Simulation summary

- Cs4Pt (Cmcm, orthorhombic): r2SCAN unit-cell volume (Z = 4) 1593 Å³
- Zr6CoInSb (P-62m, hexagonal): PBEsol unit-cell volume 371.5 Å³, number of formula units Z 2
- hexagonal close-packed Re: PET-MAD-S 1.6 (machine-learned potential) unit-cell volume (2 atoms) 29.45 Å³
- Ba2ZrPbO6 (Fm-3m): optB88-vdW unit-cell volume (Z = 4) 629.9 Å³, volume per atom 15.75 Å³
- anti-Ruddlesden-Popper Ba4Sb2O (I4/mmm, tetragonal): PBEsol unit-cell volume (Z = 2) 499.2 Å³
- Be2Ge2PSb2As (P1, triclinic): PBEsol unit-cell volume (8 atoms) 171.8 Å³
- LaTc4Ge2 (Cmmm): r2SCAN unit-cell volume 250.5 Å³, number of formula units Z 2
- InAl2GaAs2Sb2 (P1): PET-OMat-S (machine-learned potential) unit-cell volume 224.8 Å³, number of formula units Z 1
- MgZnW2O8 (P2): PBEsol unit-cell volume (12 atoms) 131.5 Å³, volume per atom 10.96 Å³
- HfTaGaC (P-3m1, trigonal): PET-MAD-S 1.6 (machine-learned potential) unit-cell volume 121.3 Å³, number of formula units Z 2, volume per atom 15.17 Å³
- MgNi2Pd2Ag4 (Immm, orthorhombic): PBEsol unit-cell volume (18 atoms) 265.2 Å³
- Ag4NiTe4 (P-43m): r2SCAN+rVV10 unit-cell volume (9 atoms) 234.2 Å³, volume per atom 26.02 Å³
- EuScGe (I4/mmm, tetragonal): r2SCAN unit-cell volume (Z = 4) 307.7 Å³
- MnFe3Co4B4 (Amm2): PET-OMat-S (machine-learned potential) unit-cell volume (24 atoms) 211.6 Å³
- orthorhombic tridymite (SiO2) (C2221): non-SCC DFTB (tight binding) unit-cell volume (Z = 8) 333.7 Å³, volume per atom 13.91 Å³
- BaY2CuO5 (Pnma): RPBE unit-cell volume (36 atoms) 521.3 Å³
- Nb2AlC MAX phase (P63/mmc): TM unit-cell volume (Z = 2) 115.1 Å³, volume per atom 14.38 Å³
- Cd2SnGeAs4 (P1): LDA unit-cell volume 416.4 Å³, number of formula units Z 2
- SrCaSbI (R3m, rhombohedral): r2SCAN unit-cell volume (hexagonal axes, 12 atoms) 452.4 Å³
- K3GdF6 (P2_1/c, monoclinic): PBE+U unit-cell volume (Z = 2) 398.2 Å³
- ScHf4C3N2 (R-3m, rhombohedral): r2SCAN unit-cell volume (hexagonal axes, Z = 3) 363.3 Å³
- Na2HoScO4 (P2/m, monoclinic): optB86b-vdW unit-cell volume (8 atoms) 101.4 Å³
- Mg4TcN5 (I-4, tetragonal): HSE06 unit-cell volume 258.2 Å³, number of formula units Z 2, volume per atom 12.91 Å³
- BeWN2 (Pbca, orthorhombic): r2SCANh unit-cell volume 284.5 Å³, number of atoms in the cell 32
- LuAlBr5Cl (P1, triclinic): HSE06+D3 unit-cell volume (Z = 1) 246.0 Å³, volume per atom 30.75 Å³
- Bi2PbO5 (Cmc2_1, orthorhombic): r2SCAN unit-cell volume 498.2 Å³, number of formula units Z 4
- Ba2LaBiO6 (R-3, rhombohedral): TM unit-cell volume (hexagonal axes) 511.5 Å³, number of formula units Z 3, volume per atom 17.05 Å³
- Sr5PbTe6 (P-31m, trigonal): N12 unit-cell volume 440.1 Å³, number of formula units Z 1
- Mg2RhPd9 (P4/mmm, tetragonal): r2SCAN unit-cell volume 180.0 Å³, number of atoms in the cell 12, volume per atom 15.00 Å³
- RaTiO3 (Cmcm): r2SCANh unit-cell volume (20 atoms) 374.8 Å³
- ScCr3As3 (R3m): r2SCAN+rVV10 unit-cell volume (hexagonal axes, 21 atoms) 372.3 Å³
- Mg3Zn5O8 (Pm, monoclinic): rigid-ion Morse (force field) unit-cell volume 189.1 Å³, number of atoms in the cell 16